Simulation summary

* Sn₂Rh₂Ba in Fddd, orthorhombic: r2SCAN electrons per atom (filled shells, Sn 5p) 2.8, band centre from the Fermi level (filled shells, Sn 5p) -2.92 eV
* Zn7Ga2 in P-31m: r2SCAN electrons per atom (filled shells, Zn 3d) 10, band centre from the Fermi level (filled shells, Zn 3d) -7.86 eV, electrons per atom (filled shells, Ga 4s) 1.5, band centre from the Fermi level (filled shells, Ga 4s) -6.31 eV, electrons per atom (filled shells, Ga 4p) 2.9, band centre from the Fermi level (filled shells, Ga 4p) -4.35 eV